Computed values

1. Pb$_{x}$Zn$_{1-x}$Se (x = 0.622) (Fm$\bar{3}$m, #225), chemically disordered alloy: HSE (remark: The cell didn't keep the structure that is given, since its atoms moved up to 1.2 Å from their sites, so its values are those of a distorted form) computed band-gap energy (incl. SOC) 1.36 eV
2. MgHg4Se5 (I-4m2): r2SCAN+SOC (remark: The undoped crystal's own electrons and holes change the coefficient by 10 μV/K or more up to 10¹⁹ per cm³ at 300 K, up to 10²⁰ at 600 K and up to 10²⁰ at 900 K, and the second set's often at heavier doping and lower temperature too. Those values, of which some even have their sign reversed, hang on the gap, and on giving electrons and holes the same relaxation time. r2SCAN can close a real gap. HSE06 gives these bands a gap of 0.32 eV) Seebeck coefficient S of the undoped material at 300 K -75 μV K⁻¹, Seebeck coefficient S of the undoped material at 600 K -75 μV K⁻¹, Seebeck coefficient S of the undoped material at 900 K -73 μV K⁻¹
3. orthorhombic Sr$_{2}$Pd$_{2}$Si (Fdd2, #43): r²SCAN −Re(ε)/Im(ε) at a wavelength of 633 nm 0.30, solar absorptance of an opaque sample 46 %, visible light transmission (VLT) through a 10 nm film 36 %, width of the energy range where the principal components of Re ε differ in sign 0.00 eV, average imaginary part of the interband relative permittivity (800–2500 nm) 35
4. rhombohedral CdGaSbS (R3m, #160): PET-OMAD-S (machine-learned potential) bulk modulus 52 GPa
5. orthorhombic CsCaGaS$_{3}$ (Cmcm, #63): r2SCAN+rVV10 average volume per atom 27.7 Å³ per atom
6. tetragonal AgBiOS (P4/nmm, #129), free carriers (electrons): r2SCAN+SOC (remark: The undoped crystal's own electrons and holes change the coefficient by 10 μV/K or more up to 10¹⁸ per cm³ at 900 K, and the second set's often at heavier doping and lower temperature too. Those values hang on the gap, and on giving electrons and holes the same relaxation time. r2SCAN usually makes a gap too narrow. HSE06 gives these bands a gap of 1.12 eV) peak relaxation-time-normalized power factor at 300 K with S at least 100 μV K⁻¹ in absolute value 2.1 ×10¹⁰ W/(m K² s), peak relaxation-time-normalized power factor at 600 K with S at least 100 μV K⁻¹ in absolute value 7.3 ×10¹⁰ W/(m K² s)
7. orthorhombic ZnPb$_{3}$O$_{4}$ (Pmm2, #25): r2SCAN0+SOC computed smallest direct gap 4.060 eV
8. BaRh2Cu3 (Cmcm): r²SCAN average partial charge on barium by Bader partitioning 1.27 e, average partial charge on rhodium by Bader partitioning -0.54 e, average partial charge on copper by Bader partitioning -0.06 e
9. monoclinic RbAuBr$_{2}$Cl (C2/m, #12): r2SCAN+rVV10 elastic stiffness C44 8.5 GPa, elastic stiffness C55 12.2 GPa, elastic stiffness C66 5.0 GPa, elastic stiffness C15 1.4 GPa, elastic stiffness C25 -8.2 GPa, elastic stiffness C35 -1.1 GPa
10. a-Ta-Zr-O (cation ratio Ta:Zr = 61:39): r2SCAN+rVV10 (remark: a learned potential made the glass) isochoric specific heat capacity from harmonic phonons at 500 K 0.398 J/(g K), isochoric specific heat capacity from harmonic phonons at 600 K 0.412 J/(g K)
11. rhombohedral Ir$_{3}$Si$_{4}$ (R$\bar{3}$m, #166): MACE-MPA-0 (machine-learned potential) C$_{44}$ 98.65 GPa, Poisson's ratio (Hill) 0.370, isotropic aggregate V$_{P}$ 5.101 km/s, transverse elastic wave velocity in the polycrystal 2.318 km/s, Debye temperature (elastic) 312.5 K
12. 4H-SiC (P63mc), W on C's site, site 2b at 1/3 2/3 0.44: r2SCAN with HSE06 band edges (remark: further charges may be stable) (3+/2+) CTL above the VBM 0.72 eV, (3+/2+) CTL below the CBM 2.42 eV, (+/0) CTL above the VBM 1.88 eV, (+/0) CTL below the CBM 1.26 eV, (0/-) CTL above the VBM 3.00 eV, (0/-) CTL below the CBM 0.14 eV; vs experiment: SiC (4H, P63mc): defect level below the conduction band = 1.45 eV (for W, deep donor (+/0), approximate optical photoionization threshold, photo-induced absorption threshold)